DFT results

ScBeSi in P-6m2
functional: r²SCAN
total spin moment per formula unit: 0.00 μB

sigma-phase Nb₂Al
functional: r²SCAN+rVV10
magnetic moment per formula unit: 0.00 μB